We ran GGA-PBEsol on orthorhombic NiAl2 in Immm and found that its cell volume V is 78.87 Å³ and its number of formula units Z is 2.

When rhombohedral Au2CuSn in R3m is calculated with HSE12+SOC, the cell volume V (hexagonal axes, Z = 3) is 227.0 Å³ and the volume per atom is 18.92 Å³.

When orthorhombic LiAlS2 in Pmmm is calculated with PET-OMAD-S (machine-learned potential), the cell volume V is 83.15 Å³ and the number of atoms in the cell is 4.

We ran r²SCAN+rVV10 on orthorhombic BaSmCuTeSe2 in Cmcm and found that its cell volume V is 691.4 Å³ and its number of atoms in the cell is 24.

We ran r²SCAN+rVV10 on Ba3ScTe2Se3 in P63/mcm and found that its cell volume V is 561.6 Å³ and its number of formula units Z is 2.

We ran GGA-PBEsol on W3SiGe5 in C2 and found that its cell volume V is 264.3 Å³ and its number of atoms in the cell is 18.

When trigonal Ba3FeSn2O9 in P-3m1 is calculated with HSE06 hybrid DFT, the cell volume V is 201.9 Å³, the number of atoms in the cell is 15 and the volume per atom is 13.46 Å³.

When tetragonal LiGaS2 in I-42d is calculated with DFT-LDA, the cell volume V (16 atoms) is 309.1 Å³.

When tetragonal HgCd4Se5 in I-4 is calculated with r²SCAN+SOC, the cell volume V is 578.0 Å³ and the number of formula units Z is 2.

When trigonal BeCl2 in P-3m1 is calculated with PET-OMAD-S+D3(BJ) (machine-learned potential), the cell volume V (3 atoms) is 49.73 Å³.

When rhombohedral CsYIn2Cl6 in R3 is calculated with DFT-LDA (remark: doubtful: it relaxed to a cell whose proportions differ from the given one's by over 8%), the cell volume V (hexagonal axes) is 908.9 Å³ and the number of atoms in the cell is 30.

We ran r²SCAN+U+rVV10 on orthorhombic MnBr2 in Pbcn and found that its cell volume V (Z = 4) is 311.4 Å³.